Formula, Symmetry, System, Theory, Remark, Result
HfSnS₂Te₂, Imma, -, SCAN, -, density of states within about 0.4 eV of the Fermi level 0.279 states/eV per atom
TiNb5W2Al4, I4mm, +2.4% shear strain between [110] and [001], DFT (PBEsol), -, density of states within about 0.4 eV of the Fermi level 0.750 states/eV per atom; energy relative to the unstrained cell 2.071 meV/atom; shear stress 1.698 GPa
Ni₆SiGe, Fm3̄m, superlattice with 1/1 periodicity, DFT (PBEsol), -, density of states within about 0.4 eV of the Fermi level 0.654 states/eV per atom
ScAlSb₂, P6₃mc, -, DFT (PBEsol), -, density of states within about 0.4 eV of the Fermi level 0.313 states/eV per atom
TaNb3Pd8, Immm, -, DFT (r2SCAN), -, density of states within about 0.4 eV of the Fermi level 0.574 states/eV per atom; shear modulus (Hill average) 52.25 GPa; Young's modulus (Hill average) 144.8 GPa; Poisson's ratio (Hill average) 0.386; longitudinal speed of sound in a polycrystal 4.966 km/s; transverse speed of sound in a polycrystal 2.138 km/s
W₇Mo₅, Cmmm, "neutral tungsten antisite on the molybdenum site (site 2 of 3), supercell of 24 atoms", DFT (PBEsol), -, density of states within about 0.4 eV of the Fermi level 0.555 states/eV per atom
Rb2PdAgF6, I4/mmm, "neutral Ag interstitial, 30-atom cell", DFT (PBEsol), -, density of states within about 0.4 eV of the Fermi level 0.222 states/eV per atom
La₂AlGe₂, P4/mbm, "neutral interstitial hydrogen atom, supercell of 30 atoms", hybrid DFT (HSE06), -, density of states within about 0.4 eV of the Fermi level 0.393 states/eV per atom
LaRh₂Si₂N, I4/mmm, -, DFT (r2SCAN), -, density of states within about 0.4 eV of the Fermi level 0.370 states/eV per atom
CrPd₁₂, Im3̄, -, DFT (PBEsol), not the ground state, density of states within about 0.4 eV of the Fermi level 1.444 states/eV per atom; spin polarisation near the Fermi level 21.04 %; largest spin moment on one atom 1.613 μB
MoCoPt₁₄, P4/mmm, "neutral vacant platinum site (site 4 of 5), supercell of 32 atoms", r2SCAN+rVV10, -, density of states within about 0.4 eV of the Fermi level 1.020 states/eV per atom; spin polarisation near the Fermi level -0.96 %; net spin moment of the cell 5.774 μB; largest spin moment on one atom 2.327 μB
Tl2Fe3S4, Ibam, "Zn substituting for Tl, 25% Zn", DFT (LDA), -, density of states within about 0.4 eV of the Fermi level 0.751 states/eV per atom; net spin moment of the cell 0.000 μB; largest spin moment on one atom 0.000 μB
HfTa2W8, C2/m, +1.5% uniaxial strain along [001], MS-PBEl, -, density of states within about 0.4 eV of the Fermi level 0.508 states/eV per atom
MgGa₃, Pm3̄m, "silicon replacing gallium, 1-in-24 replacement", DFT (r2SCAN), -, density of states within about 0.4 eV of the Fermi level 0.366 states/eV per atom
Mo2PdNiSi2, F-43m, -, DFT (PBEsol), -, density of states within about 0.4 eV of the Fermi level 1.008 states/eV per atom; spin polarisation near the Fermi level 9.21 %; largest spin moment on one atom 0.996 μB
BaPdSi, P2₁3, -, DFT (PBEsol), -, density of states within about 0.4 eV of the Fermi level 0.335 states/eV per atom
ZnCu₂Ag₁₂, Immm, -, vdW-DF3-opt1, -, density of states within about 0.4 eV of the Fermi level 0.278 states/eV per atom
MnNi₅Sn₂N₂, I4/mmm, -, hybrid DFT (HSE06), -, density of states within about 0.4 eV of the Fermi level 0.272 states/eV per atom; spin polarisation near the Fermi level 23.73 %; largest spin moment on one atom 3.458 μB
Mg₆FeO₈, Fm3̄m, "fluorine replacing oxygen (5-fold site), 1-in-16 replacement", DFT (r2SCAN), -, density of states within about 0.4 eV of the Fermi level 0.097 states/eV per atom; spin polarisation near the Fermi level 94.08 %; net spin moment of the cell 9 μB; largest spin moment on one atom 3.743 μB
Ti₆Ga₂BC, C2/m, -, WC, -, density of states within about 0.4 eV of the Fermi level 0.734 states/eV per atom
ZrNbHg₆, Amm2, -, r2SCAN+SOC, -, density of states within about 0.4 eV of the Fermi level 0.616 states/eV per atom
Rh₄Co, C2/m, -, v2-sregTM, -, density of states within about 0.4 eV of the Fermi level 1.301 states/eV per atom; spin polarisation near the Fermi level -8.59 %; largest spin moment on one atom 1.828 μB
ZrMn₂Cu₃, P4/mmm, fixed ZrMn₂Zn₃ cell, DFT (PBEsol), -, density of states within about 0.4 eV of the Fermi level 0.965 states/eV per atom; largest spin moment on one atom 3.543 μB
LaPtPdIn, R3m, "Cd substituting for In, 1 in 8", DFT (r2SCAN), -, density of states within about 0.4 eV of the Fermi level 0.466 states/eV per atom